[PBE0] monoclinic KLuW2O8 (#15): volume of the conventional unit cell = 622.6 Å³, number of atoms in the cell = 48, volume per atom = 12.97 Å³
[r2SCAN+rVV10] monoclinic Ba6PI3Br2 (#12): volume of the unit cell = 921.4 Å³, number of atoms in the cell = 24, volume per atom = 38.39 Å³
[r2SCAN+rVV10] BiTi2Se6 (C2/m): volume of the unit cell (18 atoms) = 444.1 Å³, volume per atom = 24.67 Å³
[LDA] FeTe (Fm-3m) (remark: not the ground state): unit cell volume (8 atoms) = 153.8 Å³
[r2SCAN+rVV10] Li2Nb2Rh3 (I4/mmm): volume of the conventional unit cell = 206.5 Å³, number of formula units Z = 2
[SOGGA] tetragonal Ba2Pb2As2O (#139): volume of the conventional unit cell (14 atoms) = 390.6 Å³
[PET-OMAD-S (machine-learned potential)] Cu12InSn2 (I4/m): cell volume V = 398.6 Å³, number of formula units Z = 2
[r²SCAN] K2NiF4-type Sr2CoO4: volume of the unit cell = 178.9 Å³, number of atoms in the cell = 14
[PET-OMat-S (machine-learned potential)] hexagonal FeCo4Ni (#191): unit-cell volume (6 atoms) = 66.88 Å³
[PBEsol] Sr2HfNbO6 (P4/mmm): unit cell volume (10 atoms) = 133.3 Å³
[revTPSS] LaScO3 (R-3c): cell volume V (hexagonal axes) = 402.1 Å³, number of atoms in the cell = 30
[RPBE] hcp Cr (#194): conventional cell volume = 24.28 Å³, number of atoms in the cell = 2
[r2SCAN+rVV10] monoclinic Cs2GeOS2 (#12): volume of the conventional unit cell = 731.5 Å³, number of atoms in the cell = 24, volume per atom = 30.48 Å³
[HSE06] Pr2Zr2O7 pyrochlore: volume of the unit cell (88 atoms) = 1238 Å³, volume per atom = 14.07 Å³
[SCAN] tetragonal NbON (#109): cell volume V (Z = 4) = 157.4 Å³
[r²SCAN] hexagonal Ni2HfSi (#194): unit-cell volume = 107.8 Å³, number of formula units Z = 2, volume per atom = 13.47 Å³